Calculated properties

When Hf3 In1 N4 (#221) is calculated with PBEsol, the conventional cell volume is 94.09 Å³, the number of atoms in the cell is 8 and the volume per atom is 11.76 Å³.